First-principles data

Within r²SCAN, melt-quenched amorphous Zr<sub>0.67</sub>W<sub>0.28</sub>Si<sub>0.05</sub> (remark: a learned potential made the glass; this method failed its lab check) is found to have a sum of electronic and vibrational thermal conductivities at 300 K of 5.34 W m-1 K-1, an electronic thermal conductivity κ<sub>e</sub> at T = 300 K of 4.83 W m-1 K-1 and a vibrational contribution to the thermal conductivity at 300 K of 0.52 W m-1 K-1.
amorphous W51Ti49 was studied in r²SCAN (remark: a learned potential made the glass; some cells are partly ordered; this method failed its lab check), where its sum of electronic and vibrational thermal conductivities at 300 K equals 5.32 W m-1 K-1, its electronic thermal conductivity κ<sub>e</sub> at T = 300 K equals 4.79 W m-1 K-1 and its vibrational contribution to the thermal conductivity at 300 K equals 0.53 W m-1 K-1.
Within r²SCAN, melt-quenched amorphous tungsten-nickel (80 at.% W and 20 at.% Ni) (remark: a learned potential made the glass; some cells are partly ordered; this method failed its lab check) is found to have a sum of electronic and vibrational thermal conductivities at 300 K of 5.89 W m-1 K-1, an electronic thermal conductivity κ<sub>e</sub> at T = 300 K of 5.28 W m-1 K-1 and a vibrational contribution to the thermal conductivity at 300 K of 0.60 W m-1 K-1.